DFT results

HSE06 gives Sr6Mn2TiGe3O18 [P-3m1, #164] a calculated band gap E_g of 2.74 eV. HSE06 gives a Bi dopant on a Ta site (Bi_Ta) in melt-quenched amorphous Ta2O5 (averaged over sites) (remark: this method failed its lab check; a learned potential made the glass; the carrier often lies away from the defect) a charge-state transition level (1+/0) referenced to the VBM of 1.66 eV, a charge-state transition level (1+/0) under the CBM of 3.23 eV, a charge-state transition level (1+/1-) referenced to the VBM of 1.95 eV, a charge-state transition level (1+/1-) under the CBM of 2.93 eV, a charge-state transition level (1+/2-) referenced to the VBM of 1.75 eV and a charge-state transition level (1+/2-) under the CBM of 3.13 eV. HSE06 predicts that Rb2LiBaCl5 [Cmc21, #36] has a calculated band gap E_g of 6.41 eV. rVV10 predicts that C2N4O4S3 [C2/c, #15] has a m_e* of 2.88 m_e. r2SCAN predicts that Zr4FeAg [P4/mcc, #124] has a Zr 4d partial density of states at the Fermi level per eV per Zr atom of 0.81, a Fe 3d partial density of states at the Fermi level per eV per Fe atom of 0.47 and an Ag 4d partial density of states at the Fermi level per eV per Ag atom of 0.051. r²SCAN+rVV10 gives the F-43m ZnS(110)/I4/mmm Bi2O2Se(103) interface a separation work of 0.611 J/m^2, a shortest interfacial contact distance of 1.97 angstrom and an interface dipole potential of 0.744 eV. r²SCAN+U predicts that Mg14ZnCrO16 [Pmmm] has a calculated band gap E_g of 0.85 eV. DD-RSH-CAM predicts that an In dopant on a Sn site (In_Sn) in TiSn2O4 [P42/mbc, #135] has a charge-state transition level (1+/0) referenced to the VBM of 0.95 eV, a charge-state transition level (1+/0) under the CBM of 1.38 eV, a charge-state transition level (0/1-) referenced to the VBM of 1.09 eV and a charge-state transition level (0/1-) under the CBM of 1.24 eV.